[r2SCAN+rVV10 shifted to the HSE06 gap] Ba2CrTaSe6 (space group C2/m, monoclinic): calculated onset above band gap = 0.16 eV, onset of direct absorption at 10 per μm = 1.62 eV, direct absorption at 589 nm = 38 per μm, efficiency of an ideal solar cell 0.5 μm thick by direct absorption = 29.3 %
[r2SCAN+rVV10 shifted to the HSE06 gap] Ba2AgAs (space group R-3m, rhombohedral): calculated onset above band gap = 0.13 eV, onset of direct absorption at 10 per μm = 1.76 eV, direct absorption at 589 nm = 29 per μm, efficiency of an ideal solar cell 0.5 μm thick by direct absorption = 28.6 %
[r2SCAN shifted to the HSE06 gap + SOC] CsRb3Au4 (space group R-3m, rhombohedral): calculated onset above band gap = 0.96 eV, onset of direct absorption at 10 per μm = 2.07 eV, direct absorption at 589 nm = 11 per μm, efficiency of an ideal solar cell 0.5 μm thick by direct absorption = 6.1 %
[r2SCAN shifted to the HSE06 gap] LiAgO (space group I4/mmm): calculated onset above band gap = 0.99 eV, onset of direct absorption at 10 per μm = 3.86 eV, direct absorption at 589 nm = 0.00 per μm, efficiency of an ideal solar cell 0.5 μm thick by direct absorption = 1.7 %
[r2SCAN shifted to the HSE06 gap] AgBSe2 (space group Cc, monoclinic): calculated onset above band gap = 0.50 eV, onset of direct absorption at 10 per μm = 2.55 eV, direct absorption at 589 nm = 0.00 per μm, efficiency of an ideal solar cell 0.5 μm thick by direct absorption = 10.5 %
[r2SCAN shifted to the HSE06 gap] Ca3InN3 (space group P6_3/m, hexagonal): calculated onset above band gap = 0.49 eV, onset of direct absorption at 10 per μm = 2.51 eV, direct absorption at 589 nm = 5.7 per μm, efficiency of an ideal solar cell 0.5 μm thick by direct absorption = 16.8 %
[r2SCAN+rVV10 shifted to the HSE06 gap] ZnC4N2H4I2 (space group P2_1/m, monoclinic): calculated onset above band gap = 0.01 eV, onset of direct absorption at 10 per μm = 3.36 eV, direct absorption at 589 nm = 0.00 per μm, efficiency of an ideal solar cell 0.5 μm thick by direct absorption = 8.4 %
[r2SCAN+U shifted to the HSE06 gap] MgMoF6 (space group R-3, rhombohedral): calculated onset above band gap = 0.06 eV, onset of direct absorption at 10 per μm = 5.55 eV, direct absorption at 589 nm = 0.00 per μm, efficiency of an ideal solar cell 0.5 μm thick by direct absorption = 2.8 %
[r2SCAN shifted to the HSE06 gap] BaRu(BO3)2 (space group R-3c, rhombohedral): calculated onset above band gap = 0.18 eV, onset of direct absorption at 10 per μm = 2.10 eV, efficiency of an ideal solar cell 0.5 μm thick by direct absorption = 14.5 %
[r2SCAN+rVV10 shifted to the HSE06 gap] NaPb2AcS4 (space group I4/mmm, tetragonal): calculated onset above band gap = 0.16 eV, onset of direct absorption at 10 per μm = 2.30 eV, direct absorption at 589 nm = 6.4 per μm, efficiency of an ideal solar cell 0.5 μm thick by direct absorption = 28.3 %
[r2SCAN shifted to the HSE06 gap] CuPtSbSe3 (space group P2_12_12_1, orthorhombic): calculated onset above band gap = 0.10 eV, onset of direct absorption at 10 per μm = 1.34 eV, direct absorption at 589 nm = 57 per μm, efficiency of an ideal solar cell 0.5 μm thick by direct absorption = 29.6 %
[r2SCAN+rVV10 shifted to the HSE06 gap] BaSr3Sb2O (space group I4mm, tetragonal): calculated onset above band gap = 0.02 eV, onset of direct absorption at 10 per μm = 2.50 eV, direct absorption at 589 nm = 4.9 per μm, efficiency of an ideal solar cell 0.5 μm thick by direct absorption = 32.3 %
[r2SCAN+rVV10 shifted to the HSE06 gap] Ba2SnSbP (space group P21/m): calculated onset above band gap = 0.62 eV, onset of direct absorption at 10 per μm = 1.64 eV, direct absorption at 589 nm = 20 per μm, efficiency of an ideal solar cell 0.5 μm thick by direct absorption = 2.0 %
[r2SCAN shifted to the HSE06 gap] Hg3O2Cl2 (space group P21/c): calculated onset above band gap = 0.49 eV, onset of direct absorption at 10 per μm = 2.88 eV, direct absorption at 589 nm = 2.4 per μm, efficiency of an ideal solar cell 0.5 μm thick by direct absorption = 21.1 %
[r2SCAN+rVV10 shifted to the HSE06 gap] K3Nd3US8 (space group R-3m, rhombohedral) (remark: 4f levels left out): calculated onset above band gap = 0.22 eV, onset of direct absorption at 10 per μm = 4.61 eV, direct absorption at 589 nm = 0.00 per μm, efficiency of an ideal solar cell 0.5 μm thick by direct absorption = 5.3 %
[r2SCAN shifted to the HSE06 gap] YAlCO (space group R-3m, rhombohedral): calculated onset above band gap = 0.71 eV, onset of direct absorption at 10 per μm = 2.41 eV, direct absorption at 589 nm = 4.6 per μm, efficiency of an ideal solar cell 0.5 μm thick by direct absorption = 13.0 %